{"compound": "Sc3Hf2ZrRu6", "space_group": "No. 71", "method": "DFT (r2SCAN)", "density [g/cm^3]": 9.928, "⟨d_NN⟩ [Å]": 2.773, "unit-cell edge length a [Å]": 4.546, "unit cell dimension b [Å]": 6.420, "lattice parameter c [Å]": 13.63, "mean nearest-neighbour (NN) distance of zirconium for a coordination number of 8 [Å]": 2.786}